Computed values

orthorhombic In3P2As (Imm2, no. 44) by DFT (PBE) → cell volume (12 atoms) 329.4 Å³
monoclinic K2TiCl6 (P21/c, no. 14) by DFT (r2SCAN) → unit cell volume (18 atoms) 475.4 Å³
cubic PbO (Fm-3m, no. 225) by revTPSS → unit cell volume 137.6 Å³, number of atoms in the cell 8, volume per atom 17.20 Å³
orthorhombic NbTi2MoB4 (Amm2, no. 38) by DFT (r2SCAN) → unit cell volume (16 atoms) 169.7 Å³
orthorhombic MoRu7 (Cmm2, no. 35) by PET-OMat-S (machine-learned potential) → cell volume 223.6 Å³, number of formula units Z 2
tetragonal PdCu2Ag (P4/mmm, no. 123) by DFT (r2SCAN) → cell volume 55.08 Å³, number of atoms in the cell 4
trigonal InSnGaF6 (P3, no. 143) by rev-vdW-DF2 → cell volume (9 atoms) 146.1 Å³
cubic Rb2MgCdF6 (Fm-3m, no. 225) by PET-MAD-S 1.6 (machine-learned potential) → volume of the unit cell 602.2 Å³, number of formula units Z 4, volume per atom 15.06 Å³
monoclinic In3AlN3As (Cm, no. 8) by DFT (PBEsol) → unit cell volume (Z = 2) 264.8 Å³, volume per atom 16.55 Å³
perovskite KNiF3 (Pm-3m, no. 221) by DFT (r2SCAN) → unit-cell volume (5 atoms) 64.40 Å³, volume per atom 12.88 Å³
rhombohedral MnHfF6 (R-3, no. 148) by PET-OMat-S (machine-learned potential) → cell volume V (hexagonal axes) 425.0 Å³, number of formula units Z 3
Sn5GeSi3C3 (Cm) by hybrid DFT (HSE06) → volume of the conventional unit cell 488.2 Å³, number of atoms in the cell 24, volume per atom 20.34 Å³
BN (P63/mmc) by revPBE+D3(BJ) → unit cell volume (Z = 2) 21.13 Å³, volume per atom 5.284 Å³
tetragonal Ti2RuC (P4/mmm, no. 123) by DFT (r2SCAN) → cell volume V 102.9 Å³, number of formula units Z 2
NaAg2BiO4 (P4/nmm) by DFT (r2SCAN) → cell volume V 246.1 Å³, number of formula units Z 2
rock-salt GeSe by AM05 → cell volume V 179.9 Å³, number of formula units Z 4, volume per atom 22.49 Å³
hexagonal MoSeTe (P-6m2, no. 187) by rev-vdW-DF2 → volume of the unit cell 137.8 Å³, number of formula units Z 2
monoclinic Sc5InN6 (C2/m, no. 12) by PET-OMAD-S (machine-learned potential) → volume of the unit cell 273.0 Å³, number of atoms in the cell 24, volume per atom 11.37 Å³
tetragonal Sr2CuO2Br2 (I4/mmm, no. 139) by r2SCAN0 → unit cell volume (14 atoms) 281.8 Å³, volume per atom 20.13 Å³
tetragonal LaCo2B2 (I4/mmm, no. 139) by PET-OMat-S (machine-learned potential) → unit cell volume 132.4 Å³, number of formula units Z 2, volume per atom 13.24 Å³
Zn4SSeTe2 (P-42m) by DFT (r2SCAN) → unit cell volume 195.7 Å³, number of formula units Z 1
tetragonal LuB2C2 (P4/mbm, no. 127) by DFT (r2SCAN) → unit-cell volume (10 atoms) 96.80 Å³
cubic LiPdIn2 (Fm-3m, no. 225) by PET-MAD-S 1.6 (machine-learned potential) → unit cell volume (Z = 4) 282.1 Å³
orthorhombic Li8SiGeO8 (Amm2, no. 38) by SevenNet-0 (machine-learned potential) → unit cell volume 347.5 Å³, number of atoms in the cell 36